Simulation summary

## Ca1 Se6 Sr5 (C2/m)
r2SCAN+rVV10 shifted to the HSE06 gap results
n(0): 2.18
electronic contribution to the dielectric constant: 4.77
optical constant n at 589 nm: 2.29
long-wavelength refractive-index anisotropy: 0.000
Δn(589 nm): 0.000
Abbe value: 15

## LiCuZrSe3 (P21/m)
r2SCAN shifted to the HSE06 gap results
n(0): 2.97
electronic contribution to the dielectric constant: 8.80
optical constant n at 589 nm: 3.45
long-wavelength refractive-index anisotropy: 0.336
Δn(589 nm): 0.601
direct optical absorption onset E_onset at 1 μm⁻¹: 1.48 eV